| crystal | space group | case | method | remark | result |
|---|---|---|---|---|---|
| BiLiS₂ | R-3m, rhombohedral | - | G0W0@r2SCAN | - | computed Eg (G0W0) 2.17 eV |
| YCrO3 | Pnma | (121) surface, ending in O over 3 O | r2SCAN+U | - | γ_surf 1.7 J/m^2 |
| NbAlO₄ | Pnc2, orthorhombic | - | r2SCAN+D3(BJ)-ATM | - | lowest q = 0 optical phonon frequency ν_opt (minus sign if imaginary) 147.7 cm^-1; average high-frequency dielectric constant 4.681; long-wavelength refractive index n∞ averaged over polarisation directions 2.164 |
| UY₃Na₄S₈ | R-3m, rhombohedral | - | r2SCAN meta-GGA | - | E_form -2.0 eV atom⁻¹ |
| Sr3Sc2O6 | I4/mmm | (103) surface, ending in Sr over 2 O | r2SCAN meta-GGA | - | occupied surface-state energy relative to the VBM 0.25 eV; energy separation of unfilled surface states below the conduction-band bottom 0.92 eV; tensile surface stress τ averaged over in-plane directions 0.1 N/m |
| ottemannite Sn₂S₃ | Pnma, orthorhombic | fluorine atom occupying a sulfur lattice site (F_S), 4c site at fractional coordinates (0.28, 0.25, 0.71), growth optimized for forming this defect | r2SCAN+rVV10 with HSE06 band edges | - | defect formation energy at the valence band maximum (q = +1) 0.02 eV; defect formation energy at the valence band maximum (q = -1) 1.69 eV |
| SrK₂AsS₄ | P1, triclinic | - | r2SCAN+rVV10 shifted to the HSE06 gap | - | static refractive index n(0) 2.07; electronic dielectric constant 4.30; index of refraction at 589 nm 2.19; Δn(λ → ∞) 0.132; birefringence Δn at 589 nm 0.182; direct-transition absorption onset at α = 1 × 10⁴ cm⁻¹ 2.70 eV |
| 4H-SnS₂ | - | tin vacancy (V_Sn), defect formation energy minimized over growth conditions | r2SCAN+rVV10 with HSE06 band edges | - | defect formation energy at the valence band maximum (q = +4) -0.76 eV; defect formation energy at the valence band maximum (q = +3) 0.05 eV; defect formation energy at the valence band maximum (q = +2) 0.48 eV; defect formation energy at the valence band maximum (q = +1) 1.42 eV; defect formation energy at the valence band maximum (q = 0) 2.40 eV; defect formation energy at the valence band maximum (q = -1) 4.77 eV |
| Ca₃S₂Te | P-3m1, trigonal | - | SOGGA11-X | - | computed bandgap energy 3.8 eV |
| InMnCu₂S₄ | I-42m, tetragonal | - | r2SCAN meta-GGA | - | Cu 3d partial density of states at the Fermi level per eV per Cu atom 0.58; Mn 3d partial density of states at the Fermi level per eV per Mn atom 0.32; In 5s partial density of states at the Fermi level per eV per In atom 0.009; In 5p partial density of states at the Fermi level per eV per In atom 0.035; S 3p partial density of states at the Fermi level per eV per S atom 0.39 |
| 3R-CuLaO₂ | - | fluorine atom occupying an oxygen lattice site (F_O) | r2SCAN with HSE06 band edges | - | no-phonon line energy for hole trapping by the defect in charge state 0 2.76 eV; reorganisation energy λ for hole capture by a centre of charge 0 0.97 eV; avg. phonon energy (h⁺ capture at q = 0) 34 meV; classical hole capture barrier from the configuration coordinate diagram (initial charge 0) 0.82 eV; luminescence band maximum for radiative capture of a hole by the defect with charge 0 1.79 eV; emission linewidth at 300 K for hole capture by the 0 charge state 0.56 eV |
| tetragonal YC2 | I4/mmm | dilute Cu solute | r2SCAN meta-GGA | it replaces C | ΔH_soln (at solute saturation) 1.90 eV; misfit volume ΔV 4.7 Å³ per solute atom; strongest solute–vacancy binding energy among neighboring sites 1.06 eV |
| Al₃Ga₂Ba₅Ge | P-6m2, hexagonal | - | r2SCAN meta-GGA | - | Al 3p orbital occupancy per atom 2.5; EF-referenced center of mass of the occupied Al 3p partial DOS -2.55 eV; Ge 4s orbital occupancy per atom 1.7; EF-referenced center of mass of the occupied Ge 4s partial DOS -6.96 eV; Ge 4p orbital occupancy per atom 4.2; EF-referenced center of mass of the occupied Ge 4p partial DOS -0.76 eV |
| PtCrTi₂ | P4/mmm, tetragonal | - | r2SCAN+SOC | - | magneto-crystalline anisotropy energy density K_MCA -0.55 MJ/m³; magnetic anisotropy energy (MAE) -0.20 meV per magnetic atom; spin magnetization μ₀M 0.06 T |
| K₂Te₂O₇ | Imma, orthorhombic | - | r2SCAN meta-GGA | - | electron effective mass along b 0.46 mₑ; electron effective mass along c 0.53 mₑ; electron mass parallel to the a-axis 0.54 mₑ |
| Er₄Na₅Si₄O₁₆F | I-4, tetragonal | - | r2SCAN meta-GGA | - | elastic constant C16 -8.5 GPa |